Computed values

Within r2SCAN meta-GGA, Ga2NiCa (space group Cmcm, orthorhombic) is found to have a permittivity at 633 nm (ε1) of -4.6 and a permittivity at 633 nm (ε2) of 12.
Electrons in Bi6GeSe10 (space group R-3m) was studied in r2SCAN + SOC (remark: The undoped crystal's own electrons and holes change the coefficient by 10 μV/K or more up to 10¹⁸ per cm³ at 300 K, up to 10¹⁹ at 600 K and up to 10¹⁹ at 900 K, and the second set's often at heavier doping and lower temperature too. Those values hang on the gap, and on giving electrons and holes the same relaxation time. r2SCAN usually makes a gap too narrow. HSE06 gives these bands a gap of 0.18 eV), where its Seebeck coefficient at 600 K (doping 1e+18 per cm³) equals -92 μV/K, its Seebeck coefficient at 600 K (doping 1e+19 per cm³) equals -152 μV/K and its Seebeck coefficient at 600 K (doping 1e+20 per cm³) equals -86 μV/K.
NpCuCsS3 (space group Cmcm, orthorhombic) was studied in r2SCAN+rVV10, where its highest phonon frequency equals 336 cm-1, its mean phonon frequency equals 168 cm-1, its Debye temperature of the mean phonon frequency equals 322 K, its widest phonon gap equals 65 cm-1, its zero point energy equals 31.2 meV/atom and its isochoric specific heat at 298 K equals 0.264 J/(g K).
Within r2SCAN meta-GGA, MgGe3O7 (space group P-1) is found to have a volume of 9.5 Å³/atom.
Li2CN2(101) covered by LaCd(111) was studied in r2SCAN+rVV10 with HSE06 band edges (remark: this method failed a lab check: a barrier's change between two metals on one substrate), where its electron barrier equals 1.42 eV and its hole barrier equals 3.50 eV.
Within r2SCAN+rVV10, SnAgGeTe3 (space group P21/m, monoclinic) is found to have a states at Fermi level with spin-orbit coupling of 0.29 per eV per atom.
Within r2SCAN meta-GGA, BiBaTeO6 (space group P312, trigonal) is found to have a resistivity times mean free path along worst axis of 329 ×10⁻¹⁶ Ω m² and a spin polarisation of current of -60 %.
A neutral Al-on-Ti antisite in TiNbCo4Al2 (space group P-4m2) (32-atom cell) was studied in TM, where its density of states within about 0.4 eV of the Fermi level equals 0.769 states/eV per atom.